DFT results

chalcopyrite zinc germanium arsenide / r2SCAN meta-GGA / r2SCAN-calculated ε_inf 13.33